Simulation summary

NaLi2Mg2F7 (I4/mmm) by r2SCAN -> unit cell volume 252.7 Å³, number of atoms in the cell 24
W2Ge3 (I4/mmm) by HSE06 -> volume of the conventional unit cell (10 atoms) 150.3 Å³
Au2 Ba5 O8 (I4/mmm) by SG4 -> unit-cell volume (Z = 2) 509.6 Å³
O3 W2 (R-3c) by HSE06 -> cell volume (hexagonal axes) 313.2 Å³, number of atoms in the cell 30, volume per atom 10.44 Å³
Hf1 P2 V1 (Imm2) by PBE -> volume of the conventional unit cell (Z = 2) 127.3 Å³, volume per atom 15.91 Å³
Cl1 Hg2 P1 (R3m) by PBEsol -> cell volume (hexagonal axes) 334.2 Å³, number of atoms in the cell 12
Ge1 Ni1 (Pmmn) by PET-MAD-S 1.6 (machine-learned potential) -> unit-cell volume 52.05 Å³, number of atoms in the cell 4
diamond (C) by AFQMC -> conventional cell volume 45.10 Å³, number of atoms in the cell 8
In1 Li3 Nb8 O22 (P1) by r2SCANh -> cell volume (Z = 1) 414.5 Å³, volume per atom 12.19 Å³
Cd3 Mg1 S3 Se1 (Cm) by PET-OMAD-S (machine-learned potential) -> unit-cell volume 400.2 Å³, number of formula units Z 2
Al4SbPBi2 (I-4) by PBEsol -> unit cell volume (16 atoms) 446.0 Å³, volume per atom 27.88 Å³
Zr2GaAl3 (P63/mmc) by r2SCAN -> volume of the unit cell 208.7 Å³, number of formula units Z 2
As2 In3 P1 (Cmc2_1) by BLYP+D3(BJ) -> unit cell volume (Z = 4) 675.6 Å³, volume per atom 28.15 Å³
Fe2 O4 Sr1 (P-1) by r2SCAN+U -> volume of the unit cell 183.4 Å³, number of atoms in the cell 14, volume per atom 13.10 Å³
Cd2MgS3 (I-4m2) by PBEsol -> conventional cell volume (Z = 2) 288.1 Å³
Ni2CuAl (I-4m2) by r2SCAN+rVV10 -> unit-cell volume (8 atoms) 89.63 Å³
Ga1 In1 N6 Y4 (C2/m) by HSE06 -> volume of the conventional unit cell 321.6 Å³, number of atoms in the cell 24
Cu1 Ge1 S4 Tl1 (I-4) by r2SCAN -> cell volume (14 atoms) 323.5 Å³
Ca2HfSnO6 (C2/m) by r2SCAN -> cell volume 253.9 Å³, number of atoms in the cell 20
Bi1 Br2 Pb4 Sb1 (Cmmm) by PBEsol -> volume of the conventional unit cell (Z = 2) 518.2 Å³, volume per atom 32.39 Å³
Co1 Sc2 Ta1 (Imm2) by PET-OMat-S (machine-learned potential) -> conventional cell volume (Z = 2) 146.9 Å³, volume per atom 18.36 Å³
Al1 Nb1 (P-6m2) by PBE -> volume of the unit cell (Z = 1) 34.69 Å³
Au3 Ga4 Sr2 Zn1 (P-4m2) by PBEsol -> unit cell volume (10 atoms) 206.2 Å³
As2 La5 Te1 (I4/mcm) by PBE -> unit cell volume (32 atoms) 954.6 Å³